Computed values

## Cs3Pr2PmS6 [#12], Pr on the Cs site, crystallographic site 2a located at 0, 0, 0
HSE06 results
remark: 4f levels left out
double donor level (2+/1+) above Ev: 2.63 eV
double donor level (2+/1+) below Ec: 0.37 eV

## MgCdSc8Zr2 [#139], +1.6% equibiaxial strain in (110), other strain components zero
r2SCAN+D3(BJ) results
theoretical band gap: 0.00 eV

## Ta2ZrMoP4 [Pmm2]
PBEsol results
theoretical band gap: 0.00 eV

## FeSi-type osmium monosilicide [#198]
HSE06 results
magnetic moment per atom: 0.00 μB/atom

## Y4SeS2 [#166]
PBEsol results
enthalpy of formation: -1.77 eV atom⁻¹

## calcium carbonate [#2]
an estimate of Ce³⁺'s light (r2SCAN+U ΔSCF and a learned potential's force constants) results
estimated Ce³⁺ Stokes shift: 0.33 eV
est. emission FWHM per band (Ce³⁺ doublet, 300 K): 234 meV

## ScRu2Al10 [Cmcm]
r2SCAN results
optical dielectric constant (real part, 633 nm): 4.7
Im(ε) at 633 nm: 30

## baddeleyite-type hafnium oxide, C–C defect pair (C_O–C_O)
PBE0 results
remark: C_O–C_O(+6) may not be converged; C_O–C_O(+4) has rearranged away from the named sites; a level of C_O–C_O may be missing
transition level (6+/4+) above Ev: 2.22 eV

## Ca3Ga2P4 [C2/c], holes
r2SCAN + spin-orbit coupling results
Seebeck coefficient α for a doping density of 1e+18/cm³ at 600 K: 471 uV/K
Seebeck coefficient α for a doping density of 1e+19/cm³ at 600 K: 278 uV/K
Seebeck coefficient α for a doping density of 1e+20/cm³ at 600 K: 117 uV/K

## NaYCl4 [#13]
r2SCAN+rVV10 results
4d-projected electron count per Y site in the occupied bands: 1.6
3p-projected electron count per Cl site in the occupied bands: 5.5
mean energy of the filled chlorine 3p states measured from the valence band edge: -1.28 eV

## AgBi2S4 [#227]
r2SCAN+rVV10 results
interband part of Im ε(ω) at a photon energy of 3 eV: 10
interband part of Im ε(ω) at a photon energy of 5 eV: 11

## NaTa3O8 [#72]
r2SCAN results
ρ: 8.70 g/cm^3
energy relative to competing phases: 8 meV per atom
atomization energy per atom: 6.99 eV atom⁻¹